First-principles data

HSE06 run on ordered Sr2Sn0.5Si0.5 (space group R-3m) finished: volume of the unit cell (hexagonal axes) = 1438 Å³, number of atoms in the cell = 36
PBE run on B3 Co7 Ho2 (space group P6/mmm) finished: unit-cell volume = 276.2 Å³, number of atoms in the cell = 24
PET-MAD-S 1.6 (machine-learned potential) run on Ag3 Ti1 (space group Imm2) finished: volume of the conventional unit cell = 136.1 Å³, number of formula units Z = 2
r2SCAN run on Cu2 Ni1 Zn3 (space group P-3m1) finished: unit cell volume = 145.7 Å³, number of atoms in the cell = 12
PET-OMat-S (machine-learned potential) run on Mg2 Pt2 Y1 (space group I4/mmm) finished: unit cell volume = 201.8 Å³, number of atoms in the cell = 10
PBE run on ordered Hf0.25Zr0.75O2 (space group C222) finished: unit-cell volume (24 atoms) = 348.3 Å³
vdW-DF-cx run on cubic elpasolite Cs2KMnF6 finished: cell volume = 739.2 Å³, number of formula units Z = 4
PBEsol run on Co (space group Fm-3m) finished: unit cell volume (4 atoms) = 42.01 Å³